Simulation summary

compound	space group	method	remark	result
SrAgGa6	P4/mmm, tetragonal	r²SCAN	-	cell volume (Z = 1) 162.2 Å³; volume per atom 20.27 Å³
RbDy2Cl7	Pnma, orthorhombic	r2SCAN+rVV10	-	cell volume 1092 Å³; number of formula units Z 4
NdRh3B2	P6/mmm, hexagonal	r²SCAN	-	cell volume (6 atoms) 80.58 Å³
MnFeNi2	Cmmm	PET-OMat-S (machine-learned potential)	-	cell volume (Z = 2) 92.41 Å³
CuCoNiAl	F-43m, cubic	GGA-PBE	not the ground state	cell volume (Z = 4) 187.6 Å³
Ti4ZrRh	P4/mmm	PET-OMat-S (machine-learned potential)	-	cell volume 104.5 Å³; number of formula units Z 1
Fe4CoNi3	P4mm, tetragonal	MEAM (force field)	-	cell volume (Z = 1) 91.56 Å³; volume per atom 11.45 Å³
In3GaP4	Cm	GGA-PBE	-	cell volume 399.8 Å³; number of formula units Z 2
CaGeSe2	Fd-3m, cubic	vdW-DF3-opt2	-	cell volume (Z = 16) 1557 Å³
V2PdCuS4	P312, trigonal	r²SCAN	-	cell volume (Z = 3) 381.7 Å³
SrCaGe2TeS3	Pm, monoclinic	r2SCAN+rVV10	-	cell volume 205.8 Å³; number of atoms in the cell 8
CaO	P63/mmc	HSE	-	cell volume (Z = 4) 111.0 Å³; volume per atom 13.88 Å³
Pb4Sn4S2Te5Se	P2/m, monoclinic	PET-OMat-S (machine-learned potential)	-	cell volume 500.9 Å³; number of formula units Z 1
Nb4W5	I4/mmm, tetragonal	r2SCAN+D3(BJ)-ATM	-	cell volume (Z = 2) 298.4 Å³
ZnMnTi2O6	R3, rhombohedral	r²SCAN	-	cell volume (hexagonal axes, Z = 3) 315.9 Å³; volume per atom 10.53 Å³
TaNbMo2As8	P1, triclinic	GGA-PBE	-	cell volume 213.5 Å³; number of formula units Z 1
YPd7	Fm-3m, cubic	HSE12	-	cell volume 511.8 Å³; number of formula units Z 4
Chevrel-phase CuMo3S4	P-1, triclinic	r²SCAN	-	cell volume 273.6 Å³; number of formula units Z 2
Mg2STe	P3m1	HSE	-	cell volume (4 atoms) 110.9 Å³
tetragonal CsAuI3 perovskite	-	r2SCAN+rVV10	-	cell volume 809.6 Å³; number of atoms in the cell 20
GaAl2Te3	C2/m, monoclinic	r2SCAN+rVV10	-	cell volume 747.4 Å³; number of atoms in the cell 24; volume per atom 31.14 Å³
Sc17SnB36	R-3m, rhombohedral	r²SCAN	-	cell volume (hexagonal axes) 1631 Å³; number of formula units Z 3; volume per atom 10.07 Å³
ScCoIrSi2	I-4m2	r²SCAN	-	cell volume 145.9 Å³; number of formula units Z 2; volume per atom 14.59 Å³
Sr2CaBi2	Cmc21, orthorhombic	r²SCAN	doubtful: it relaxed to a cell whose proportions differ from the given one's by over 8%	cell volume (Z = 4) 790.4 Å³